First-principles data

According to HSE06, CdTiVO4 (space group Cm, No. 8) has a total magnetic moment per atom of 0.4 μB per atom.
According to r2SCAN+rVV10, AgCuSe (space group Cm, No. 8) has an elastic shear modulus of 14.5 GPa, an E of 39.1 GPa, a lateral contraction ratio ν of 0.35, a ρ_calc of 6.90 g/cm^3, a hydrostatic bulk modulus of 40.6 GPa and an AU of 3.3. Experiment gives AgCuSe (eucairite) a density of 7.91 g/cm³ (calculated from X-ray cell).
At the LDA level, Sr(NO3)2 (space group Pa-3) shows a static relative permittivity of 6. Measurements on Sr(NO3)2 (Pa-3) find a static permittivity of 5.33 (cubic, at 167 kHz).
At the r2SCAN+rVV10 level, a-Zn0.42Ga0.3Sn0.28O1.43 (remark: a learned potential made the glass; this method failed its lab check; its conductivities tend to be low) shows a 600 K thermal conductivity by the Allen-Feldman (AF) method of 0.897 W/mK.
At the r²SCAN level, rocksalt NiH (remark: metallic, and in good metals electrons carry most of the heat) shows a Pugh's ductility index (B/G) of 2.98, a longitudinal wave speed cL of 6.30 km s⁻¹, a shear wave velocity of 3.03 km s⁻¹, a mean sound speed of 3.41 km s⁻¹, a Debye temperature of 551 K and a minimum lattice thermal conductivity of 2.0 W/mK. Experiment gives it a Debye temperature of 366 K.
According to r2SCAN+rVV10, the 189Os Mössbauer spectrum of La6OsCl10 (space group P-1) has a δ(Os) relative to the ¹⁸⁹Ir source of -3.04 mm/s.
According to r2SCAN+rVV10, a hexagonal Ti3SiC2(0001)/monoclinic LaTaO4(001) junction (remark: this method failed a lab check: work of separation) has a W_sep of 1.92 J/m^2.
According to r²SCAN, Ag2BeSiS4 (space group I-4) has a calculated Eg^dir of 2.85 eV and a calculated SOC-corrected band gap of 2.68 eV.
At the rVV10 level, TiSTe (space group P-3m1) shows a softest optical mode frequency at q = 0 (negative if unstable) of 31.97 1/cm.
According to r2SCAN+U, PbCoHBP2O9 (space group P-1, No. 2) has a principal component of the electric field gradient at the hydrogen site of 4.23 ×10²¹ V/m², a H quadrupolar asymmetry parameter ηQ of 0.11, an absolute value of eQV_zz/h at the hydrogen nucleus of 0.292 MHz, a highest pure quadrupole resonance frequency of hydrogen of 0.227 MHz, a principal component of the electric field gradient at the boron site of 0.47 ×10²¹ V/m² and a B quadrupolar asymmetry parameter ηQ of 0.68.
According to r²SCAN, Y5RhPd4 (space group P4/mmm, No. 123) has an imaginary part of the interband dielectric function at 0.5 eV of 36, an imaginary part of the interband dielectric function at 0.75 eV of 11, an imaginary part of the interband dielectric function at 1 eV of 11, an imaginary part of the interband dielectric function at 1.25 eV of 13, an imaginary part of the interband dielectric function at 1.5 eV of 13 and an imaginary part of the interband dielectric function at 2 eV of 8.1.
At the r²SCAN level, PtAu (space group Cmmm, No. 65) shows an imaginary part of the interband dielectric function at 3 eV of 9.0 and an imaginary part of the interband dielectric function at 5 eV of 5.9.
According to r2SCAN+U+rVV10, ordered TiI1.5Br1.5 (space group Pm, No. 6) has a VB1–VB2 splitting in the spin channel of the VBM of 0.00 eV.
According to r²SCAN, the Ni3InSn(10-11) surface (space group R-3m, No. 166) (NM calculation) has a surface energy σ of 1.3 J/m^2.
According to PBEsol, SmCuAl (space group P-62m, No. 189) (wavelength: 555, thickness: 10) has a colour coordinate b* of 3, a CIE 1976 a,b chroma of 3, a flat-surface solar absorptance of 41 %, a luminous transmittance in daylight (10 nm film) of 20.9 %, a spectral width of the hyperbolic region of 0.00 eV and a 555 nm reflectivity contrast between light polarizations of 8 points.
At the r²SCAN level, LaMgPd2P2 (space group P-3m1, No. 164) shows a n(La 5d) per atom summed over filled states of 2.1, a n(La 4f) per atom summed over filled states of 0.2, an EF-referenced center of mass of the occupied La 4f partial DOS of -1.71 eV, a n(Pd 4d) per atom summed over filled states of 9.3, an EF-referenced center of mass of the occupied Pd 4d partial DOS of -3.40 eV and a n(P 3p) per atom summed over filled states of 4.0.